With r²SCAN, we obtain for InCr$_{5}$Se$_{8}$ (C2/m, #12) a mean atomic volume of 22 Å³/atom.

Calculations on CuZn$_{2}$F$_{6}$ (P2$_{1}$/c, #14) with r²SCAN shifted to the HSE06 gap yield a refractive index n$_{b}$ at 589 nm of 1.46, a RI at 589 nm (47° from the c axis) of 1.48 and a real part of the refractive index at 589 nm with the electric field 18° off the a axis of 1.51.

Calculations on Ni and Si on each other's sites in HfNi2Si2 (I4/mmm) (charge: 0) with r²SCAN yield a total energy change on exchanging the positions of two nearby atoms of 2.08 eV.

With r²SCAN with HSE06 band edges, we obtain for a Co$_\text{La}$ center in tetragonal LaOF a ZPL position for electron capture by a center of charge 0 of 3.38 eV, a relaxation energy for electron capture in charge state 0 of 1.10 eV, an average phonon energy for electron capture in charge state 0 of 62 meV, a lower bound on the HR factor for electron capture at charge 0 of 17.7 and a photoluminescence peak energy for radiative recombination of a conduction-band electron with the defect in charge state 0 of 2.28 eV.

With r²SCAN, we obtain for Mg$_{3}$AgZn (Pmmn, #59) a hyperbolic bandwidth of 0.00 eV and a mean imaginary dielectric constant ε₂ due to interband transitions at wavelengths of 800 to 2500 nm of 41.

Calculations on Li$_{4}$Mn$_{3}$Sb(PO$_{4}$)$_{4}$ (P1, #1) with r²SCAN+U yield a per-atom electron population of the occupied Mn(3d) states of 5.2, a Mn 3d-band center vs. VBM (occupied states) of -3.03 eV, a per-atom electron population of the occupied Sb(5s) states of 1.8, a Sb 5s-band center vs. VBM (occupied states) of -7.62 eV, a per-atom electron population of the occupied Sb(5p) states of 1.9 and a Sb 5p-band center vs. VBM (occupied states) of -3.38 eV.

Calculations on Mg$_{30}$NiVO$_{32}$ (P4/mmm, #123) with r²SCAN+U yield a √⟨u²⟩ per Cartesian component for Mg at 0 K of 0.047 Å, a √⟨u²⟩ per Cartesian component for Ni at 0 K of 0.037 Å, a √⟨u²⟩ per Cartesian component for V at 0 K of 0.036 Å and a √⟨u²⟩ per Cartesian component for O at 0 K of 0.051 Å.

With r²SCAN, we obtain for a random substitutional alloy of Hf$_{2.25}$Ti$_{0.75}$Ni$_{20}$B$_{6}$ (Fm$\bar{3}$m, #225) a mixing energy per atom (ΔE$_{mix}$) of 0.7 meV per atom, a mixing enthalpy interaction parameter of 0.038 eV per shared site, a density ρ of 9.52 g/cm^3 and an excess volume relative to Vegard's law of 0.0 %.

With r²SCAN with HSE06's shift, we obtain for amorphous Si63Al21Y10B6 oxynitride with 46% N (remark: a learned potential made the glass) a calculated E$_{Tauc}$ of 4.901 eV and a n (λ = 633 nm) of 1.787.

With r²SCAN+rVV10, we obtain for ZrSeS (P3m1) a density ρ of 4.62 g/cm^3, an E$_{hull}$ (compound itself excluded from the hull) of 0 meV per atom and a cohesive energy of the solid of 5.60 eV atom⁻¹.

Calculations on the (10$\bar{2}$) Ni$_{2}$Nb$_{8}$O$_{15}$ surface (C2/c, #15) with r²SCAN yield a workfunction of 3.8 eV.

With r²SCAN+D3(BJ), we obtain for Sc$_{5}$PTe$_{4}$ (Immm, #71) a calculated band-gap energy of 0.0 eV.

With PBE0, we obtain for Al on Si's site next to Hf on Si's site in beta-Si3N4 (P63/m) (remark: some electrons of Al_Si–Hf_Si(-2) may be the host's own; some electrons of Al_Si–Hf_Si(-3) may be the host's own) a (2-/3-) level relative to the valence band maximum of 5.74 eV.

Calculations on Sr$_{3}$Cu$_{2}$Cd$_{2}$P$_{4}$ (P$\bar{3}$m1, #164) with r²SCAN shifted to the HSE06 gap yield a n$_{⊥c}$ (λ = 589 nm) of 3.88 and a RI at 589 nm (along c) of 3.56.

With r²SCAN, we obtain for ErAsSe (Pnma, #62) a first moment of the normalized erbium partial phonon density of states of 106 cm⁻¹, a first moment of the normalized arsenic partial phonon density of states of 146 cm⁻¹ and a first moment of the normalized selenium partial phonon density of states of 157 cm⁻¹.

Calculations on Y$_{2}$TiRh$_{2}$ (C2/c, #15) with r²SCAN yield a per-atom electron population of the occupied Y(4d) states of 1.9, a band center ε_4d − E$_{F}$ of occupied Y states of -2.13 eV, a per-atom electron population of the occupied Ti(3d) states of 2.8, a band center ε_3d − E$_{F}$ of occupied Ti states of -2.07 eV, a per-atom electron population of the occupied Rh(4d) states of 8.4 and a band center ε_4d − E$_{F}$ of occupied Rh states of -2.96 eV.